Computed values

formula; symmetry; method; remark; result; expt.
ScTiAs; P4/nmm; r2SCAN meta-GGA; -; "energy above the hull (EAH) 0.0 meV per atom; atomization energy per atom 4.98 eV/atom; electronic density of states at the Fermi level N(EF) 0.77 per eV per atom; bare linear specific-heat coefficient γb 5.43 mJ/(mol K²); mass per unit volume 5.20 g/cm^3"; -
C5H7CdCl2N3O3; P-1; r2SCAN+rVV10; -; "CV at 50 K 65 J/(mol K); CV at 100 K 126 J/(mol K); CV at 200 K 197 J/(mol K); CV at 298 K 252 J/(mol K); CV at 600 K 359 J/(mol K); CV at 1000 K 428 J/(mol K)"; -
In3ZrF7; P1; r2SCAN+rVV10; -; "lattice vibrational entropy at 50 K 75 J/(mol K); lattice vibrational entropy at 100 K 170 J/(mol K); lattice vibrational entropy at 200 K 309 J/(mol K); lattice vibrational entropy at 298 K 404 J/(mol K); lattice vibrational entropy at 600 K 585 J/(mol K); lattice vibrational entropy at 1000 K 724 J/(mol K)"; -
YHf3Fe8; R3m; r2SCAN meta-GGA; -; "energy above the hull (EAH) 32 meV per atom; atomization energy per atom 5.21 eV/atom; electronic density of states at the Fermi level N(EF) 0.52 per eV per atom; bare linear specific-heat coefficient γb 14.6 mJ/(mol K²); mass per unit volume 9.89 g/cm^3; formation energy with SOC -0.167 eV/atom"; -
Au4In3Sb; Pmm2; r2SCAN meta-GGA; -; "energy above the hull (EAH) 34 meV per atom; atomization energy per atom 3.12 eV/atom; electronic density of states at the Fermi level N(EF) 0.32 per eV per atom; bare linear specific-heat coefficient γb 6.16 mJ/(mol K²); mass per unit volume 12.08 g/cm^3; formation energy with SOC -0.192 eV/atom"; -
Bi3Se4Br; C2/m; r2SCAN+rVV10; -; "CV at 50 K 104.8 J/(mol K); CV at 100 K 161.6 J/(mol K); CV at 200 K 188.0 J/(mol K); CV at 298 K 194.4 J/(mol K); CV at 600 K 198.4 J/(mol K); CV at 1000 K 199.2 J/(mol K)"; -
amorphous B11C56H33 (density 2.242 g/cm³); -; r2SCAN+rVV10; "a learned potential made the glass; the glass is under strong stress"; "S_vib at T = 300 K 0.556 k_B per atom; E_ZPE 211 meV per atom"; -
VPt12Al3; P4/mmm; r2SCAN meta-GGA; -; "energy above the hull (EAH) 3 meV per atom; atomization energy per atom 5.91 eV/atom; electronic density of states at the Fermi level N(EF) 0.63 per eV per atom; bare linear specific-heat coefficient γb 23.8 mJ/(mol K²); mass per unit volume 17.43 g/cm^3; formation energy with SOC -0.663 eV/atom"; -
CaMg3Zn3; P63/m; r2SCAN meta-GGA; -; "energy above the hull (EAH) 65 meV per atom; atomization energy per atom 1.78 eV/atom; electronic density of states at the Fermi level N(EF) 0.42 per eV per atom; bare linear specific-heat coefficient γb 7.00 mJ/(mol K²); mass per unit volume 3.58 g/cm^3"; -
La2CoPdGe2N2; P-4m2; PBEsol+DMFT; -; Sommerfeld coefficient 9.184 mJ/(mol K²); -
Ba2FeScO6; Fm-3m; r2SCAN+U; -; "CV at 50 K 29 J/(mol K); CV at 100 K 87 J/(mol K); CV at 200 K 168 J/(mol K); CV at 298 K 205 J/(mol K); CV at 600 K 237 J/(mol K); CV at 1000 K 245 J/(mol K)"; -
ordered Sn0.25Ge0.5Si0.25O2; Cmmm; r2SCAN meta-GGA; -; "lowest optical phonon frequency at Γ (imaginary shown as negative) 163.3 cm⁻¹; mean coefficient of linear thermal expansion at T = 300 K 4.827 ppm/°C; Gruneisen gamma at 300 K 1.218; constant-pressure heat capacity at 300 K 50.28 J/(mol K); S at 298.15 K 39.21 J/(mol K)"; -
MoB; I41/amd; r2SCAN meta-GGA; -; "energy above the hull (EAH) 0.0 meV per atom; atomization energy per atom 6.44 eV/atom; electronic density of states at the Fermi level N(EF) 0.31 per eV per atom; bare linear specific-heat coefficient γb 1.46 mJ/(mol K²); mass per unit volume 8.61 g/cm^3"; "density = 8.65 g/cm³ (α); MoB (phase not stated): Sommerfeld coefficient = 2.32 mJ/(mol K²)"
BaRh2Bi2; P21/m; r2SCAN+rVV10; -; "energy above the hull (EAH) 16 meV per atom; atomization energy per atom 4.32 eV/atom; electronic density of states at the Fermi level N(EF) 0.55 per eV per atom; bare linear specific-heat coefficient γb 6.45 mJ/(mol K²); mass per unit volume 10.23 g/cm^3; formation energy with SOC -0.481 eV/atom"; -
MgHgTe2; I-42d; r2SCAN+rVV10; -; "lattice vibrational entropy at 50 K 44.8 J/(mol K); lattice vibrational entropy at 100 K 88.0 J/(mol K); lattice vibrational entropy at 200 K 146.4 J/(mol K); lattice vibrational entropy at 298 K 184.0 J/(mol K); lattice vibrational entropy at 600 K 252.4 J/(mol K); lattice vibrational entropy at 1000 K 302.8 J/(mol K)"; -
Nb9Mn2Ge8; Pnma; r2SCAN meta-GGA; -; "energy above the hull (EAH) 44 meV per atom; atomization energy per atom 5.45 eV/atom; electronic density of states at the Fermi level N(EF) 0.44 per eV per atom; bare linear specific-heat coefficient γb 19.6 mJ/(mol K²); mass per unit volume 8.13 g/cm^3"; -
Zr4PdLi; P4/mmm; PBEsol+DMFT; -; Sommerfeld coefficient 7.248 mJ/(mol K²); -
Nb5Rh4Au; P4/mmm; r2SCAN meta-GGA; -; "energy above the hull (EAH) 7 meV per atom; atomization energy per atom 6.13 eV/atom; electronic density of states at the Fermi level N(EF) 0.82 per eV per atom; bare linear specific-heat coefficient γb 19.3 mJ/(mol K²); mass per unit volume 11.16 g/cm^3; formation energy with SOC -0.401 eV/atom"; -
NiSc; Pm-3m; PET-OMAD-S (machine-learned potential); -; "mean coefficient of linear thermal expansion at T = 300 K 13.22 ppm/°C; Gruneisen gamma at 300 K 1.704; constant-pressure heat capacity at 300 K 48.16 J/(mol K); S at 298.15 K 68.26 J/(mol K)"; -
VRuRhAl; F-43m; r2SCAN meta-GGA; -; "energy above the hull (EAH) 58 meV per atom; atomization energy per atom 5.71 eV/atom; electronic density of states at the Fermi level N(EF) 0.93 per eV per atom; bare linear specific-heat coefficient γb 8.72 mJ/(mol K²); mass per unit volume 8.75 g/cm^3"; -
NbW4; I4/mmm; PBEsol+DMFT; -; Sommerfeld coefficient 3.735 mJ/(mol K²); -
ScRh2Ge; P4/mmm; r2SCAN meta-GGA; -; "energy above the hull (EAH) 53 meV per atom; atomization energy per atom 5.58 eV/atom; electronic density of states at the Fermi level N(EF) 0.35 per eV per atom; bare linear specific-heat coefficient γb 3.28 mJ/(mol K²); mass per unit volume 8.97 g/cm^3"; -
La2Ni2Ag; P4/mbm; r2SCAN meta-GGA; -; "energy above the hull (EAH) 29 meV per atom; atomization energy per atom 4.27 eV/atom; electronic density of states at the Fermi level N(EF) 0.78 per eV per atom; bare linear specific-heat coefficient γb 9.25 mJ/(mol K²); mass per unit volume 7.70 g/cm^3"; -
Zr2FeRh; Fm-3m; PBEsol+DMFT; -; Sommerfeld coefficient 13.652 mJ/(mol K²); -